First-principles data

Q: What does r2SCAN meta-GGA give for thortveitite (Sc2Si2O7) (C2/m)?
A: The highest lattice vibrational frequency is 1226 1/cm, the ωLO,max at Γ is 1226 1/cm, the average phonon frequency is 478 1/cm, the Debye temperature from the mean phonon frequency is 916 K, the maximum phonon gap is 128 1/cm and the E_ZPE is 88.8 meV atom⁻¹.

Q: What does r2SCAN meta-GGA give for Pd2SrSb2 (P4/nmm)?
A: The highest lattice vibrational frequency is 181 1/cm.

Task: estimate the r2SCAN+rVV10 result for C12H6CdF2N2O4 (C2/c).
Answer: highest lattice vibrational frequency 3248 1/cm

Task: estimate the r2SCAN+rVV10 result for VBSe3 (R-3).
Answer: highest lattice vibrational frequency 787 1/cm, average phonon frequency 246 1/cm, Debye temperature from the mean phonon frequency 472 K, maximum phonon gap 187 1/cm, E_ZPE 45.7 meV atom⁻¹ and cv at 298 K 0.361 J g⁻¹ K⁻¹

Task: estimate the r2SCAN meta-GGA result for Zr3Si (P4_2/n).
Answer: highest lattice vibrational frequency 338 1/cm, average phonon frequency 183 1/cm, Debye temperature from the mean phonon frequency 352 K, maximum phonon gap 101 1/cm, E_ZPE 34.1 meV atom⁻¹ and cv at 298 K 0.307 J g⁻¹ K⁻¹

Task: estimate the r2SCAN meta-GGA result for SrCu(OH)4·H2O (P2/c).
Answer: highest lattice vibrational frequency 3787 1/cm, ωLO,max at Γ 3787 1/cm, average phonon frequency 941 1/cm, Debye temperature from the mean phonon frequency 1805 K, maximum phonon gap 1641 1/cm and E_ZPE 175.0 meV atom⁻¹

Q: What does r2SCAN+rVV10 give for Bi3TeS2 (P-3m1) (remark: may be too low, without LO-TO splitting)?
A: The highest lattice vibrational frequency is 246 1/cm.

Q: What does r2SCAN+rVV10 give for antarcticite (CaCl2·6H2O)?
A: The highest lattice vibrational frequency is 3669 1/cm, the ωLO,max at Γ is 3669 1/cm, the average phonon frequency is 1075 1/cm, the Debye temperature from the mean phonon frequency is 2063 K, the maximum phonon gap is 1839 1/cm and the E_ZPE is 200.0 meV atom⁻¹.